Compound; Space group; System; Theory; Remark; Result
Ba4TeS3; Cmmm; -; r²SCAN+rVV10; -; "√⟨u_a²⟩ of S at 298 K 0.110 angstrom; b-axis RMS displacement of S at 298 K 0.112 angstrom; rms displacement of S along c at 298 K 0.108 angstrom"
ordered Sc₀.₂₅In₀.₂₅Al₀.₅N; P2/m; -; PBEsol; -; "Voigt–Reuss–Hill shear modulus 146.5 GPa; Hill-averaged Young's modulus 360.7 GPa; VRH Poisson's ratio 0.231; v_L (polycrystal) 8.681 km/s; v_t (polycrystal) 5.137 km/s"
Cs₂KAu₃Br₆; C2/m; -; PBEsol; -; "ρ_calc 3.749 g cm⁻³; mean nearest-neighbor separation 2.663 angstrom; cell length a 9.831 angstrom; unit cell dimension b 17.07 angstrom; c lattice constant 7.982 angstrom; lattice angle β of the conventional cell 114.6 °"
Na₂Ni₂PtO₆; C2/m; -; r²SCAN+U; -; electron band mass 2.80 m_0
Nb₂IrAl₃; P6₃/mmc; -; r2SCAN; -; "rigidity modulus 108 GPa; modulus of elasticity in tension 271 GPa"
Cs2LiSbBr6; Fm-3m; -; HSE06; -; calculated band-gap energy 3.05 eV
cubic TaIr₃(111)/trigonal CaCd₂Sb₂(0001); -; -; r²SCAN+rVV10; this method failed a lab check: work of separation; work of separation 1.96 J m-2
PtTeCl₂; P2₁/m; bismuth substitutional on platinum (Bi_Pt), substitution level 1/8; rVV10; -; ΔE_sub 0.14 eV
ZnB4O7; Cmcm; -; HSE06; -; calculated band-gap energy 7.72 eV
Mo2RuPd; I4/mmm; -; r2SCAN; -; "unsigned quadrupole coupling constant (QCC) of Ru 1.05 MHz; Ru NQR frequency ν_NQR (highest line) 0.315 MHz; EFG V_zz (Pd) 1.41 ×10²¹ V/m²; (V_xx − V_yy)/V_zz at the Pd site 0.00; unsigned quadrupole coupling constant (QCC) of Pd 22.4 MHz; Pd NQR frequency ν_NQR (highest line) 6.73 MHz"
BaTe₃; P4̄2₁m; nitrogen substitutional on tellurium (N_Te), atomic position 4e: 0.2, 0.7, 0.5; r²SCAN+rVV10 with HSE06 band edges; -; "number of unpaired electrons per defect of charge +1 0.00; number of unpaired electrons per defect of charge 0 1; number of unpaired electrons per defect of charge -1 0.00"
La₃Al₄Ge₂; C2/m; -; r2SCAN; metallic, and in good metals electrons carry most of the heat; "B/G ratio 1.31; longitudinal speed of sound 5.35 km/s; shear wave velocity 3.29 km/s; mean acoustic wave velocity 3.63 km/s; Debye temperature 373 K; κ_ph,min 0.79 W/(m K)"
Cu₂ZnSiSe₃S; Cm; -; r2SCAN; -; "RI for light linearly polarised in the direction θ = 84° (from z), φ = 180° (from x) 2.754; refractive index n_b (E ∥ b) 2.804; RI for light linearly polarised in the direction θ = 6° (from z), φ = 0° (from x) 2.872"
NaRaP; P6̄2m; -; r2SCAN; -; ΔH_f -0.87 eV/atom
D022 TiAl3; I4/mmm; -; EAM (force field); doubtful: it relaxed to a cell whose proportions differ from the given one's by over 8%; lowest Γ-point phonon frequency excluding acoustic modes (imaginary reported as negative) 159.5 1/cm
tetragonal CdZnTe₂(100) [zincblende (110)] on cubic CsPbF₃(100); -; -; r²SCAN+rVV10 with HSE06 band edges; -; barrier height for holes going from CdZnTe₂ to CsPbF₃ -0.48 eV
PdPtB; P2/m; -; r2SCAN; -; "second-order elastic constant C44 49.1 GPa; second-order elastic constant C55 111 GPa; second-order elastic constant C66 51.2 GPa; second-order elastic constant C15 27.4 GPa; second-order elastic constant C25 15.2 GPa; second-order elastic constant C35 25.5 GPa"
Sr₂PtRuO₆; C2/m; T = 600 K; r2SCAN; -; "median mean free path of heat-carrying phonons 18 nm; median phonon group velocity (heat-carrying modes) 3.0 km/s; median lifetime of heat-carrying phonons 5.6 ps"
Pd7Te; Fm-3m; -; PBEsol; -; net magnetic moment μ 0.00 μB per atom
B20 RuGe; P213; -; r2SCAN; -; "second-order elastic constant C11 261 GPa; second-order elastic constant C12 150 GPa; second-order elastic constant C44 124 GPa"
Lu₂IrCrO₈; Cmmm; -; vdW-DF-cx; -; "density of states within about 0.4 eV of the Fermi energy 0.467 states/eV per atom; spin polarization around the Fermi energy 21.73 %; maximum site-projected spin moment 1.361 μB"
melt-quenched amorphous TiCu; -; -; r2SCAN; a learned potential made the glass; "isochoric specific heat capacity from harmonic phonons at 500 K 0.437 J/(g K); isochoric specific heat capacity from harmonic phonons at 600 K 0.440 J/(g K)"
HfCrCo; Imma; -; r2SCAN; -; "plasma frequency 3.39 eV; v_F,rms 3.01 ×10⁵ m/s; figure of merit ρ_0λ 13.8 ×10⁻¹⁶ Ω m²; minimum plasma frequency 3.27 eV; largest principal plasma frequency 3.46 eV; ρ × λ (best axis) 12.5 ×10⁻¹⁶ Ω m²"
Eu(SCN)₂; C2/c; -; r²SCAN and HSE06; -; "frequency ω of the strongest infrared-active mode 2074 1/cm; highest infrared intensity among the vibrational modes 1486 km/mol; IR intensity summed over all modes 2892 km/mol; highest polar longitudinal optical phonon frequency 2107 1/cm"